At the PBEsol level, Ba2MgAl3Ge4 [#21] shows a DOS within ~0.4 eV of E_F of 0.300 states/eV per atom. According to r2SCAN, Zr3TiSb4 [#156] has a DOS within ~0.4 eV of E_F of 0.558 states/eV per atom.